DFT results

rhombohedral K4BeAs2 (R-3m, #166)
functional: r²SCAN
net magnetic moment μ: 0.00 μB/atom